Simulation summary

According to DFT (r2SCAN), Al4Pd2La (space group Pnma) has a product of resistivity and electron mean free path along the least favourable axis of 34.2 ×10⁻¹⁶ Ω m².

According to DFT (r2SCAN), PtPdBaGe2 (space group I-4m2) has a product of resistivity and electron mean free path along the least favourable axis of 31.4 ×10⁻¹⁶ Ω m².

At the DFT (r2SCAN) level, Al2GaLa (space group Amm2) shows a product of resistivity and electron mean free path along the least favourable axis of 40.9 ×10⁻¹⁶ Ω m².

According to DFT (r2SCAN), Ta4Nb3Mo2 (space group P-1) has a product of resistivity and electron mean free path along the least favourable axis of 9.90 ×10⁻¹⁶ Ω m².

According to r2SCAN+rVV10, Ca3Sb4 (space group Fdd2) has a product of resistivity and electron mean free path along the least favourable axis of 580 ×10⁻¹⁶ Ω m².

According to DFT (r2SCAN), Zn4Cu3PdLa2 (space group P-4m2) has a product of resistivity and electron mean free path along the least favourable axis of 26.0 ×10⁻¹⁶ Ω m².

At the DFT (r2SCAN) level, Ni6Zr3Ge5 (space group Pmmn) shows a product of resistivity and electron mean free path along the least favourable axis of 56.4 ×10⁻¹⁶ Ω m².

According to DFT (r2SCAN), VTi2Si2 (space group P4/mbm) has a product of resistivity and electron mean free path along the least favourable axis of 25.6 ×10⁻¹⁶ Ω m².

At the DFT (r2SCAN) level, Ni2MgSc2 (space group Immm) shows a product of resistivity and electron mean free path along the least favourable axis of 19.9 ×10⁻¹⁶ Ω m².

According to DFT (r2SCAN), Ir5Co (space group P-62m) has a product of resistivity and electron mean free path along the least favourable axis of 13.5 ×10⁻¹⁶ Ω m².

According to DFT (r2SCAN), Ni4Sc3B4C3 (space group I4/mmm) has a product of resistivity and electron mean free path along the least favourable axis of 34.6 ×10⁻¹⁶ Ω m².

According to DFT (r2SCAN), ScLaGe2 (space group Pnma) has a product of resistivity and electron mean free path along the least favourable axis of 63.8 ×10⁻¹⁶ Ω m².

At the DFT (r2SCAN) level, Zn2AuGd (space group Cmcm) shows a product of resistivity and electron mean free path along the least favourable axis of 14.8 ×10⁻¹⁶ Ω m² and a transport spin polarization P_t of -3 %.

According to DFT (r2SCAN), RhMn5Ti6 (space group Immm) has a product of resistivity and electron mean free path along the least favourable axis of 13.4 ×10⁻¹⁶ Ω m² and a transport spin polarization P_t of -27 %.

According to DFT (r2SCAN), Ga4CuPd3Sr2 (space group P-4m2) has a product of resistivity and electron mean free path along the least favourable axis of 23.6 ×10⁻¹⁶ Ω m².

According to DFT (r2SCAN), LaPdCuGe2 (space group I-4m2) has a product of resistivity and electron mean free path along the least favourable axis of 16.4 ×10⁻¹⁶ Ω m².